With PET-OMat-S (machine-learned potential), we obtain for tetragonal Ni3Pt4Mo in No. 139 a cell volume V of 221.4 Å³ and a number of atoms in the cell of 16.
With PET-OMat-S (machine-learned potential), we obtain for CuF in F-43m a unit cell volume of 114.3 Å³ and a number of atoms in the cell of 8.